Computed values

- orthorhombic BaSrAs [Imm2]: MACE-MPA-0 (machine-learned potential) cell volume V (Z = 4) 434.9 Å³, volume per atom 36.25 Å³
- monoclinic CaWO<sub>4</sub> [P2/c]: PBEsol unit cell volume (Z = 2) 152.2 Å³
- monoclinic Zr<sub>2</sub>ZnAs [P2<sub>1</sub>/m]: r2SCAN cell volume V (Z = 2) 148.6 Å³
- Ta3Rh4Pd [Pmma]: r2SCAN unit cell volume 243.0 Å³, number of formula units Z 2
- orthorhombic Ni<sub>2</sub>GeSi [Pmc2<sub>1</sub>]: PET-OMat-S (machine-learned potential) unit cell volume (8 atoms) 103.1 Å³
- YTeF [P63/mmc]: PBEsol unit cell volume (Z = 4) 285.7 Å³
- rhombohedral Ba<sub>2</sub>MnReO<sub>6</sub> [R-3m]: r2SCAN cell volume V (hexagonal axes, Z = 6) 832.2 Å³
- Pt2GaSb [Pmn21]: PBEsol unit cell volume (8 atoms) 141.4 Å³
- rhombohedral FrNa<sub>2</sub>Li<sub>3</sub>P<sub>2</sub> [R-3m]: HSE06 volume of the unit cell (hexagonal axes, Z = 3) 595.9 Å³
- tetragonal AgCu<sub>4</sub> [P4/mmm]: EAM (force field) conventional cell volume (Z = 2) 129.8 Å³, volume per atom 12.98 Å³
- hexagonal V<sub>4</sub>In<sub>3</sub> [P6/mmm]: optB88-vdW (remark: not the ground state; doubtful) unit cell volume 123.4 Å³, number of formula units Z 1
- monoclinic MnAu<sub>3</sub>Mg [P2<sub>1</sub>/m]: HSE06 volume of the conventional unit cell 173.9 Å³, number of atoms in the cell 10
- orthorhombic OsCl<sub>4</sub> [Cmmm]: r²SCAN+rVV10 volume of the unit cell 232.8 Å³, number of atoms in the cell 10, volume per atom 23.28 Å³
- orthorhombic Al<sub>2</sub>BiSbO<sub>8</sub> [Cmmm]: r2SCAN volume of the conventional unit cell (24 atoms) 256.0 Å³
- tetragonal Rh<sub>2</sub>NiAl [P4/mmm]: HSEsol cell volume (Z = 1) 49.08 Å³
- KCdF2Br [P4/mmm]: HSE06 cell volume V 111.1 Å³, number of atoms in the cell 5, volume per atom 22.22 Å³
- monoclinic Ge<sub>5</sub>Si [P2<sub>1</sub>/m]: r²SCAN+SOC conventional cell volume (12 atoms) 267.6 Å³
- GeSi2O6 [C2]: SevenNet-l3i5 (machine-learned potential) unit-cell volume 245.7 Å³, number of atoms in the cell 18
- orthorhombic K<sub>2</sub>CdHBr<sub>5</sub> [Cmc2<sub>1</sub>]: r²SCAN+rVV10 cell volume (36 atoms) 1010 Å³
- rhombohedral SnB<sub>2</sub>ZrO<sub>6</sub> [R-3]: PBEsol unit cell volume (hexagonal axes) 359.9 Å³, number of atoms in the cell 30
- Sr4Zn3Ga5 [P-6m2]: r2SCAN unit cell volume 304.4 Å³, number of atoms in the cell 12
- cubic LiNiCr<sub>4</sub>Se<sub>8</sub> [F-43m]: r2SCAN volume of the unit cell 1136 Å³, number of formula units Z 4
- trigonal MnFe<sub>2</sub> [P-3m1]: PBE volume of the unit cell 33.89 Å³, number of atoms in the cell 3, volume per atom 11.30 Å³
- tetragonal CsFePd<sub>3</sub>As<sub>2</sub> [I4/mmm]: r2SCAN unit cell volume (Z = 4) 612.9 Å³, volume per atom 21.89 Å³
- orthorhombic Cu<sub>2</sub>HgGeTe<sub>2</sub>S<sub>2</sub> [Fmm2]: WC volume of the unit cell (Z = 4) 767.3 Å³, volume per atom 23.98 Å³
- ScRu2Al [Fm-3m]: r2SCAN unit-cell volume 235.8 Å³, number of formula units Z 4
- orthorhombic PbFeU<sub>6</sub>O<sub>16</sub> [Immm]: r²SCAN+U+rVV10 cell volume V 623.5 Å³, number of atoms in the cell 48
- stishovite (SiO2) [P42/mnm]: r2SCAN cell volume 46.78 Å³, number of atoms in the cell 6
- monoclinic BaAgI<sub>3</sub> [C2/m]: r²SCAN+rVV10 cell volume V (Z = 4) 802.2 Å³
- tetragonal CeCd(PO<sub>4</sub>)<sub>2</sub> [I-4m2]: r²SCAN+rVV10 cell volume 290.9 Å³, number of formula units Z 2
- monoclinic SnGe<sub>2</sub>Te<sub>3</sub> [Cm]: PBEsol volume of the conventional unit cell (12 atoms) 332.1 Å³, volume per atom 27.68 Å³
- monoclinic In<sub>6</sub>N<sub>5</sub>P [Cm]: PET-MAD-S 1.6 (machine-learned potential) unit cell volume 407.7 Å³, number of formula units Z 2, volume per atom 16.99 Å³